* TbIrSe3 in Cmcm: r²SCAN+rVV10 volume of the conventional unit cell 408.4 Å³, number of atoms in the cell 20
* Be₂GeSiP₄ in I4̄: r²SCAN+rVV10 volume of the conventional unit cell (16 atoms) 271.5 Å³
* YAl₂ in P6/mmm: DFT-PBEsol volume of the conventional unit cell (Z = 1) 61.28 Å³
* Li₄SnO₄ in Cmcm: mBEEF unit cell volume (36 atoms) 373.5 Å³
* Ag₇Ga₈RuTe₄S₁₂ in P1: DFT-r2SCAN volume of the conventional unit cell 746.6 Å³, number of formula units Z 1
* AgCl in P6₃mc: DFT-r2SCAN volume of the unit cell (4 atoms) 106.9 Å³, volume per atom 26.73 Å³
* TiMoN₂ in P4/mmm: PET-OMat-S (machine-learned potential) unit-cell volume (4 atoms) 39.42 Å³
* hexagonal SrNiO3 in P63/mmc: PET-OMat-S (machine-learned potential) volume of the unit cell (10 atoms) 122.1 Å³, volume per atom 12.21 Å³